Simulation summary

Compound, Symmetry, Theory, Unit-cell volume [Å³], Number of atoms in the cell
Al3As4In3P2, "Cm, monoclinic", PET-OMat-S (machine-learned potential), 608.8, 24